Simulation summary

We ran DFT (r2SCAN) on a (101) slab of orthorhombic Ag₂BiF₅ (Pnma) and found that its surface formation energy is 0.34 J/m2.
We ran BLYP on a (100) slab of monoclinic Sc₂Pd₃Au₄ (C2/m) (8.6 Å thick) and found that its electronic density of states near the Fermi level (within about 0.2 eV) is 0.590 states/eV per atom.
When monoclinic Sr₂SnGeO₆ (C2/m) is calculated with DFT (r2SCAN), the density ρ is 6.314 g cm⁻³, the mean distance to the closest neighbouring atom is 2.047 angstrom, the a is 9.617 angstrom, the lattice parameter b is 5.554 angstrom, the lattice parameter c is 5.592 angstrom and the interaxial angle β in the conventional cell is 125.5 deg.
We ran r²SCANh on Cu16MgZn7Ge8S32 (P-42m) and found that its calculated band gap is 1.55 eV.
When orthorhombic BaLaAuTeSe₂ (Cmcm) is calculated with HSE06+SOC, the S (undoped, τ ∝ 1/DOS, 900 K) is 175 μV K⁻¹.
When Sc6IrAl5 (Cmmm) is calculated with DFT (r2SCAN), the bare intraband plasma frequency ħω_p is 2.01 eV, the minimum unscreened plasma energy over polarizations is 1.89 eV, the energy of the lowest-lying plasmon is 14.69 eV, the plasmonic figure of merit −ε′/ε″ at 633 nm is 0.04, the opaque-surface solar absorptance α_sol is 43 % and the VLT (10 nm film) is 20 %.
When monoclinic C₁₂H₁₂CdO₆ (C2/c) is calculated with r²SCAN+rVV10, the elastic modulus c46 is 2.1 GPa.
When monoclinic Ca₂MgIn₂ (C2/m) is calculated with DFT (r2SCAN), the B_0 is 36 GPa.
When F on Te's site in Zn8TeSe7 (F-43m) (in the growth that favours it most) is calculated with r²SCAN with HSE06 band edges, the formation energy (charge +1, Fermi level at VBM) is -0.20 eV and the formation energy (charge -1, Fermi level at VBM) is 3.31 eV.
We ran DFT (PBEsol) on a thin (010)-oriented layer of Pd₆AuZn₂ (thickness ≈ 11 Å, indexed as {001} in the underlying tetragonal cell, Ni substituted for the outermost Pd) and found that its workfunction is 4.80 eV.
When LaSnSbO6 (P312) is calculated with DFT (r2SCAN), the one-dimensional √⟨u²⟩ for La at 0 K is 3.5 pm and the one-dimensional √⟨u²⟩ for La at 300 K is 7.8 pm.
We ran r²SCAN+rVV10 on non-crystalline PTeSe₈ (remark: a learned potential made the glass) and found that its density ρ is 4.28 g cm⁻³.